First-principles data

r²SCAN gives La2NiC2 in I4/mmm a total magnetic moment of 0.00 μB per formula unit.